Simulation summary

Within DFT (PBEsol), AlZnMgEu (space group F-43m, cubic) (under 1.5 GPa) is found to have a net spin moment of 1.72 μB/atom. Within r2SCAN meta-GGA, OsPb2SrO6 (space group P2_1/c, monoclinic) is found to have a volume of 15.1 Å3/atom. Within vdW-DF-cx, HfGeO4 (space group C2221) is found to have an electron effective mass of 0.59 m_0. cubic YSb(100) on a hexagonal TiB2(10-12) substrate was studied in r2SCAN+rVV10, where its work of separation per unit area equals 2.42 J m⁻², its closest atomic contact across the interface equals 2.78 Å and its V_CPD equals 0.65 eV. Within r2SCAN with HSE06 band edges, AgNb on amorphous SiO2 (remark: a learned potential made the glass; doubtful) is found to have a p-type barrier height of 5.441 eV. ordered InAs0.75P0.25 (space group Pmm2, orthorhombic) was studied in r2SCAN+rVV10, where its incompressibility equals 63 GPa. MgCuYSe3 (space group P2_1/m, monoclinic) was studied in r2SCAN meta-GGA, where its valence-band separation Ev1 − Ev2 equals 0.22 eV. Within G₀W₀@r2SCAN, Cr3AlMg2S8 (space group R-3m, rhombohedral) (start: r²SCAN) is found to have a r2SCAN+G0W0 band gap of 2.89 eV, a smallest same-spin direct gap from G0W0 on top of r²SCAN of 2.96 eV, a spin splitting of the conduction band edge (r2SCAN+G0W0) of 0.00 eV and a valence band edge spin splitting (G0W0 on r2SCAN) of 0.00 eV. MgCN2 (space group R-3m) (-1.6% uniaxial strain along [11-20]) was studied in sX-LDA, where its calculated direct band gap equals 5.188 eV. high-temperature WLa2O6 was studied in BLYP, where its calculated direct band gap equals 3.029 eV. Within r2SCAN meta-GGA, Ga2Ag2Mg (space group I4/mmm, tetragonal) is found to have an imaginary dielectric function ε2 (interband only) at 3 eV of 8.0 and an imaginary dielectric function ε2 (interband only) at 5 eV of 2.6. The (100) surface of WO3 (space group P-421m) (ending in half a plane of O over half a plane of O and W) was studied in r2SCAN meta-GGA, where its displacement of surface oxygen atoms away from the middle of the slab equals 0.18 Å. Within r2SCAN meta-GGA, Rh2KAs2 (space group I4/mmm, tetragonal) is found to have an incompressibility of 53 GPa. Rh3Pr2Ge (space group R-3m, rhombohedral) was studied in r2SCAN meta-GGA, where its volume equals 18.8 Å3/atom. VO12S3 (space group P-1, triclinic) was studied in r2SCAN+rVV10 (remark: without LO-TO splitting), where its ω_max(Γ) equals 1311 1/cm. Zr2Te3 (space group C2/m, monoclinic) was studied in r2SCAN+rVV10, where its average interband ε₂ between 800 and 2500 nm equals 22. Within r2SCAN + SOC, AuKO (space group I4/mmm, tetragonal) is found to have a spin-splitting energy ΔE (VB) of 0.00 meV, a valence-band spin-splitting coefficient α of 0.00 eV Å, a CB spin splitting of 0.00 meV and a k-linear conduction-band spin-splitting coefficient of 0.00 eV Å. the (10-11) molybdenum diboride surface (space group R-3m, rhombohedral) was studied in r2SCAN meta-GGA, where its work function Φ equals 4.36 eV. Within rVV10, C12H14N2O2Se4 (space group P2_1/c, monoclinic) is found to have a calculated direct band gap of 0.863 eV. zinc-blende aluminium phosphide (uniaxial strain ∥ [110]: +2%) was studied in PET-OMAD-S (machine-learned potential), where its directionally averaged lattice thermal conductivity κL at room temperature equals 85.00 W m⁻¹ K⁻¹ and its Tr(κL)/3 at room temperature with zero isotopic mass variance equals 85.00 W m⁻¹ K⁻¹. Experiment gives unstrained AlP (zincblende, F-43m) a thermal conductivity of 90 W/(m K) (298 K). amorphous Si65Mg35 oxide was studied in r2SCAN+rVV10 (remark: a learned potential made the glass), where its k_min(300 K) in the Cahill-Pohl model equals 1.1 W m⁻¹ K⁻¹, its glass-limit thermal conductivity from Cahill's formula for T ≫ ΘD equals 1.3 W m⁻¹ K⁻¹, its longitudinal wave velocity equals 6.18 km s⁻¹ and its transverse sound velocity equals 3.57 km s⁻¹. Mg3SSeTe (space group Cm, monoclinic) was studied in SevenNet-0 (machine-learned potential), where its lowest zone-centre optic mode frequency (negative when imaginary) equals 66.88 1/cm. Within r2SCAN meta-GGA, Ga5Ir6Ni (space group Immm, orthorhombic) is found to have a Fermi-level DOS projected onto Ni 3d orbitals (per eV per Ni atom) of 1.38, a Fermi-level DOS projected onto Ir 5d orbitals (per eV per Ir atom) of 0.32, a Fermi-level DOS projected onto Ga 4s orbitals (per eV per Ga atom) of 0.013 and a Fermi-level DOS projected onto Ga 4p orbitals (per eV per Ga atom) of 0.045. Within HSE06 hybrid DFT, a 2D sheet of Sn2CdS3 (space group Imm2, orthorhombic) (2 ML) is found to have a calculated direct band gap of 1.328 eV.